CsGaHO10P3 (#5) by r²SCAN -> electron occupation of the 5p subshell per cesium atom 6.0, VBM-referenced center of mass of the occupied Cs 5p partial DOS -5.35 eV, electron occupation of the 4s subshell per gallium atom 0.5, VBM-referenced center of mass of the occupied Ga 4s partial DOS -7.56 eV, electron occupation of the 4p subshell per gallium atom 0.8, VBM-referenced center of mass of the occupied Ga 4p partial DOS -5.34 eV
Al2CeZn2 (#139) by r²SCAN -> electron occupation of the 3p subshell per aluminum atom 2.6, occupied Al 3p band center relative to the Fermi level -3.02 eV
CeClO3Ti (#12) by r2SCAN+U -> electron occupation of the 2p subshell per oxygen atom 4.8, VBM-referenced center of mass of the occupied O 2p partial DOS -4.52 eV, electron occupation of the 3p subshell per chlorine atom 5.4, VBM-referenced center of mass of the occupied Cl 3p partial DOS -4.40 eV
Co3NiZr2 (#166) by r²SCAN -> electron occupation of the 4d subshell per zirconium atom 3.2, occupied Zr 4d band center relative to the Fermi level -2.61 eV, electron occupation of the 3d subshell per cobalt atom 7.7, occupied Co 3d band center relative to the Fermi level -2.68 eV, electron occupation of the 3d subshell per nickel atom 8.8, occupied Ni 3d band center relative to the Fermi level -2.29 eV
Mg3Ga12Sn (P4/mmm) by r²SCAN -> electron occupation of the 5p subshell per tin atom 2.2, occupied Sn 5p band center relative to the Fermi level -3.89 eV
AuZnGa4 (P222) by r²SCAN -> electron occupation of the 5d subshell per gold atom 9.5, occupied Au 5d band center relative to the Fermi level -5.50 eV, electron occupation of the 3d subshell per zinc atom 9.9, occupied Zn 3d band center relative to the Fermi level -8.01 eV, electron occupation of the 4s subshell per gallium atom 1.3, occupied Ga 4s band center relative to the Fermi level -5.96 eV
La3Ni6Zn2 (Im-3m) by r²SCAN -> electron occupation of the 3d subshell per zinc atom 9.9, occupied Zn 3d band center relative to the Fermi level -7.47 eV
Ag4F7Rh (#12) by r²SCAN -> electron occupation of the 4d subshell per silver atom 9.9, VBM-referenced center of mass of the occupied Ag 4d partial DOS -1.47 eV, electron occupation of the 4d subshell per rhodium atom 7.1, VBM-referenced center of mass of the occupied Rh 4d partial DOS -2.33 eV, electron occupation of the 2p subshell per fluorine atom 5.6, VBM-referenced center of mass of the occupied F 2p partial DOS -4.39 eV
CuLiTe3Zr (#12) by r2SCAN+rVV10 -> electron occupation of the 5p subshell per tellurium atom 4.6, VBM-referenced center of mass of the occupied Te 5p partial DOS -2.86 eV
C2Na2O6Zn (#148) by r²SCAN -> electron occupation of the 3d subshell per zinc atom 10, VBM-referenced center of mass of the occupied Zn 3d partial DOS -4.09 eV, electron occupation of the 2p subshell per carbon atom 1.4, VBM-referenced center of mass of the occupied C 2p partial DOS -6.13 eV, electron occupation of the 2p subshell per oxygen atom 4.9, VBM-referenced center of mass of the occupied O 2p partial DOS -3.21 eV
B4Rh6ScSr (#47) by r²SCAN -> electron occupation of the 3d subshell per scandium atom 1.7, occupied Sc 3d band center relative to the Fermi level -2.30 eV, electron occupation of the 4d subshell per rhodium atom 8.2, occupied Rh 4d band center relative to the Fermi level -3.50 eV, electron occupation of the 2p subshell per boron atom 2.4, occupied B 2p band center relative to the Fermi level -4.62 eV
Cl7Cs2Pu2 (#65) by r2SCAN+U -> electron occupation of the 5p subshell per cesium atom 6.0, occupied Cs 5p band center relative to the Fermi level -10.04 eV, electron occupation of the 6d subshell per plutonium atom 1.2, electron occupation of the 5f subshell per plutonium atom 5.6, occupied Pu 5f band center relative to the Fermi level -1.39 eV, electron occupation of the 3p subshell per chlorine atom 5.5
AsNaO5Pd (#15) by r²SCAN -> electron occupation of the 2p subshell per oxygen atom 4.9, occupied O 2p band center relative to the Fermi level -4.19 eV
C8H16 (#14) by r2SCAN+rVV10 -> electron occupation of the 2p subshell per carbon atom 3.3, VBM-referenced center of mass of the occupied C 2p partial DOS -3.28 eV, electron occupation of the 1s subshell per hydrogen atom 0.8, VBM-referenced center of mass of the occupied H 1s partial DOS -3.71 eV
CrPd9In2 (P4/mmm) by r²SCAN -> electron occupation of the 3d subshell per chromium atom 4.8, occupied Cr 3d band center relative to the Fermi level -1.86 eV, electron occupation of the 4d subshell per palladium atom 9.3, occupied Pd 4d band center relative to the Fermi level -2.62 eV, electron occupation of the 5s subshell per indium atom 1.1, occupied In 5s band center relative to the Fermi level -6.00 eV
AsCu2F6 (#15) by r2SCAN+U+rVV10 -> electron occupation of the 2p subshell per fluorine atom 5.5, occupied F 2p band center relative to the Fermi level -6.04 eV